Computed values

According to r2SCAN, F7NaY2 (space group R-3m) has a shear modulus of 35 GPa and a Young's modulus of 89 GPa.
At the r2SCAN+rVV10 level, CeSb3Se8Tl3 (space group R-3m) shows a nearest neighbours (Ce–Se) of 2.87 Å, a nearest neighbours (Sb–Se) of 2.87 Å and a nearest neighbours (Tl–Se) of 3.22 Å.